First-principles data

Q: What does r2SCAN give for Sc3Mn3Al7Si5 (space group P63/mmc)?
A: The net magnetic moment is 0.00 μB/formula unit.

Q: What does r2SCAN+rVV10 give for Rb3UTe4 (space group P2/c)?
A: The magnetic moment is 0.00 μB per formula unit.

Q: What does PBEsol give for NbV3Au4 (space group I4/mmm) (remark: doubtful; another spin order may be lower)?
A: The total spin moment is 0.70 μB/formula unit.

Q: What does r2SCAN give for HfMoGe (space group Pnma)?
A: The net magnetic moment is 0.00 μB per formula unit.